DFT results

Within r²SCAN, a carbon-for-nitrogen substitution (site 1 of 4) in Zr3Hf5N8 (space group P2/m) (6.25% C) is found to have an a of 5.589 angstrom, a cell parameter along the b axis of 3.212 angstrom, a unit-cell edge length c of 10.66 angstrom, an average of the 6 shortest interatomic distances from the doping site of 2.257 angstrom and a relative change in mean atomic volume of 0.535 %. Ta2O7C (space group I4/mcm) was studied in r²SCAN+rVV10, where its magnetization M equals 0.00 Bohr magnetons per atom. CaMg(TeO3)2 (space group C2/c) was studied in r²SCAN, where its Ca RMS displacement per axis at 0 K equals 0.050 angstrom, its Mg RMS displacement per axis at 0 K equals 0.056 angstrom, its Te RMS displacement per axis at 0 K equals 0.040 angstrom and its O RMS displacement per axis at 0 K equals 0.067 angstrom. Within r²SCAN, Cu2Pd2As (space group C2/c) is found to have a Pd 4d partial density of states at the Fermi level per eV per Pd atom of 0.27, a Cu 3d partial density of states at the Fermi level per eV per Cu atom of 0.12, an As 4s partial density of states at the Fermi level per eV per As atom of 0.059 and an As 4p partial density of states at the Fermi level per eV per As atom of 0.48. Within r²SCAN, SnInZn4 (space group F-43m) (remark: elastically unstable) is found to have a crystal density of 7.44 g/cc. Within r²SCAN with HSE06's shift, amorphous Ge48Sb14Te38 (remark: a learned potential made the glass; this method failed a lab check: Tauc gap, between like materials) is found to have a calculated Tauc bandgap Eg of 0.268 eV. A tin-for-thallium substitution (site 2 of 2) in Tl2CoGeO6 (space group R3) (1 in 8) was studied in HSE, where its electronic density of states near the Fermi level (within about 0.4 eV) equals 0.042 states/eV per atom, its spin polarisation in the vicinity of the Fermi level equals -4.64 %, its total magnetization of the cell equals 11.96 Bohr magnetons and its maximum local spin moment equals 2.691 Bohr magnetons. Within r²SCAN, HgFr2F4 (space group I4/mmm) is found to have a B/G of 3.04, a speed of sound (longitudinal) of 2.50 km/s, a S-wave velocity VS of 1.20 km/s, a mean sound speed of 1.35 km/s, a Debye characteristic temperature of 140 K and a κ_min of 0.33 W/m·K.